- CdMgSe₂ in P4̄m2, missing Cd atom, under the most favorable growth conditions for the defect: r2SCAN+rVV10 with HSE06 band edges defect formation energy with EF halfway between the VBM and CBM 1.95 eV
- galena (PbS), antisite S on the Pb sublattice, under the most favorable growth conditions for the defect: r2SCAN+rVV10 with HSE06 band edges (remark: further charges may be stable) defect formation energy with EF halfway between the VBM and CBM 1.36 eV
- InAlN2 in Pmc21, N on Al's site, in equilibrium with the phases into which the crystal would decompose: r2SCAN with HSE06 band edges defect formation energy with EF halfway between the VBM and CBM 6.13 eV
- CdAlSbS in R3m, Sb vacancy, in the growth that favours it most: r2SCAN+rVV10 with HSE06 band edges defect formation energy with EF halfway between the VBM and CBM 3.34 eV